Simulation summary

Within DFT (r2SCAN), CoNiAs<sub>2</sub> in P-3m1, #164 is found to have a heat of formation of -0.22 eV atom⁻¹.
Within DFT (r2SCAN), NaLiOs<sub>2</sub>O<sub>6</sub> in P-62c, #190 is found to have a heat of formation of -1.44 eV atom⁻¹.
Within r2SCAN+rVV10, Ba2HfTiSe6 in Cm is found to have a heat of formation of -1.83 eV atom⁻¹.
Within DFT (r2SCAN), Hf<sub>2</sub>TiB<sub>4</sub> in Immm, #71 is found to have a heat of formation of -0.89 eV atom⁻¹.
LaB<sub>2</sub>C<sub>2</sub> in I4/mcm, #140 was studied in DFT-PBE, where its heat of formation equals -0.43 eV atom⁻¹.
Ti<sub>2</sub>O<sub>3</sub>(CNO)<sub>2</sub> in C2/m, #12 was studied in r2SCAN+rVV10, where its heat of formation equals -1.29 eV atom⁻¹.
Within r2SCAN+rVV10, CsNaPdP<sub>2</sub> in C2/m, #12 is found to have a heat of formation of -0.55 eV atom⁻¹.
Within r2SCAN+rVV10, Cs<sub>5</sub>At<sub>4</sub>Cl in P4/mmm, #123 is found to have a heat of formation of -1.74 eV atom⁻¹.